We ran derived from AMSET without the carriers' screening of phonons (r2SCAN's bands fitted to HSE06's, with spin-orbit coupling), and from the phonons' Boltzmann equation (r2SCAN+D4) on CdI₂Sb₂ (space group R-3m) (temperature: 300) and found that its peak figure of merit with electrons at 900 K for the lattice scaled from 300 K is 1.26.